Computed values

Formula & Space group & Functional & Maximum distance from Sc to its first-shell neighbors [Å] \\
\hline
orthorhombic Sc3Hf2ZrRu3Ir3 & #44 & DFT (r2SCAN) & 2.808 \\